Ca$_2$Rh$_5$B$_4$ (No. 69) was studied in LDA, where its depth of absorption at 30.4 nm by TDDFT equals 13.3 nm, its depth of absorption at 58.4 nm by TDDFT equals 7.9 nm, its reflectance at 30.4 nm by TDDFT equals 1.78 % and its reflectance at 58.4 nm by TDDFT equals 11.0 %.
Within LDA, LiBS2 (I-42d) is found to have a depth of absorption at 30.4 nm by TDDFT of 197.1 nm, a depth of absorption at 58.4 nm by TDDFT of 14.6 nm, a reflectance at 30.4 nm by TDDFT of 0.30 %, a reflectance at 58.4 nm by TDDFT of 14.9 % and a depth of absorption at 30.4 nm over that at 58.4 nm of 13.5.
Tc$_6$IrSi (No. 187) was studied in LDA, where its depth of absorption at 30.4 nm by TDDFT equals 11.6 nm, its depth of absorption at 58.4 nm by TDDFT equals 4.6 nm, its reflectance at 30.4 nm by TDDFT equals 1.08 % and its reflectance at 58.4 nm by TDDFT equals 35.1 %.
OsAlB (No. 63) was studied in LDA, where its depth of absorption at 30.4 nm by TDDFT equals 29.3 nm, its depth of absorption at 58.4 nm by TDDFT equals 8.1 nm, its reflectance at 30.4 nm by TDDFT equals 1.19 % and its reflectance at 58.4 nm by TDDFT equals 24.5 %.